monoclinic Ca₂N₂Se [C2/c, no. 15] / r2SCAN (remark: doubtful: two programs disagree under PBEsol) / unit cell volume: 374.6 Å³ / number of atoms in the cell: 20